DFT results

formula & space group & case & theory & remark & result & lab value \\
\hline
tetragonal silver perrhenate & #88 & temperature: 300 & Boltzmann equation in PET-MAD, on a structure that the potential relaxed and DFT didn't & - & mean width of the phonons, as a share of their frequency, at 300 K by the Boltzmann equation in a learned potential 8.64 % & - \\
BaGa2GeS6 & P1 & - & r²SCAN & signs depend on the cell's orientation & piezoelectric stress coefficient (e11) 0.00 C/m²; piezoelectric stress coefficient (e12) 0.02 C/m²; piezoelectric stress coefficient (e13) -0.04 C/m²; piezoelectric stress coefficient (e14) 0.18 C/m²; piezoelectric stress coefficient (e15) 0.28 C/m²; piezoelectric stress coefficient (e16) -0.04 C/m² & - \\
hexagonal FeCuGa & #194 & (21-30) facet & r²SCAN & - & surface energy 1.71 J/m2 & - \\
P-3m1 Ti2O(0001)/P6_3/mmc Li3P(0001) interface, fit 3 & - & - & r2SCAN+rVV10 with HSE06 band edges & this method failed a lab check: a barrier's change between two metals on one substrate & electron barrier -0.333 eV; hole barrier 1.62 eV & - \\
triclinic C24H16FeN10Se2 & #2 & - & r2SCAN+rVV10 & - & theoretical least direct gap 1.40 eV & - \\
orthorhombic PdZnIn & #63 & - & r²SCAN & - & absorption of a small sphere in water (400 to 700 nm) 17 μm²/μm³; absorption of a small sphere in water (700 to 1350 nm) 5.0 μm²/μm³ & - \\
monoclinic HfSnO4 & #13 & - & r²SCAN & - & lowest optical phonon at the zone centre (negative if imaginary) 110.0 cm⁻¹; mean lattice thermal conductivity at 300 K 16.46 W/(m K); mean lattice thermal conductivity at 300 K with a single isotope of each element 16.62 W/(m K) & - \\
La3Ir0.25Ta0.75O7 & #63 & random solid solution & r²SCAN & - & volume 14.9 Å³/atom & - \\
orthorhombic BaCa2Zn2 & #65 & - & r²SCAN & - & mean energy of a set of vacancies 1.01 eV & - \\
CsTlFe2Cl6 & C2/c & - & r2SCAN+U+rVV10 & - & field gradient Vzz (Fe) 17.9 ×10²¹ V/m²; field gradient's asymmetry (Fe) 0.26 & - \\
orthorhombic ordered In0.8Ga0.2As0.6Sb0.4 & #44 & - & r²SCAN & - & volume 24.3 Å³/atom & - \\
orthorhombic Ca5As2OS & #36 & - & r²SCAN & - & elastic constant (C44) 23.1 GPa; elastic constant (C55) 45.2 GPa; elastic constant (C66) 43.9 GPa & - \\
trigonal zinc telluride & #164 & - & r2SCAN+rVV10 shifted to the HSE06 gap & - & refractive index at long wavelengths 2.76; electronic permittivity 7.59; refractive index at 589 nm 3.03; birefringence at long wavelengths 0.088; birefringence at 589 nm 0.176; onset of direct absorption at 1 per μm 2.67 eV & ZnTe (F-43m): electronic permittivity 7.3 (optical dielectric constant); ZnTe (cubic, F-43m): refractive index 2.7 (at 10600 nm) \\
tetragonal Sr4SbAsO & #107 & - & r²SCAN & - & energy of formation -1.84 eV/atom & - \\
tetragonal KMnP & #129 & - & HSE & - & theoretical least direct gap 2.13 eV & - \\
tetragonal SrLa2Te4 & #122 & - & r2SCAN+rVV10 and r2SCAN & signs depend on the cell's orientation & piezoelectric stress coefficient (e14) -0.24 C/m²; piezoelectric stress coefficient (e36) -0.24 C/m² & - \\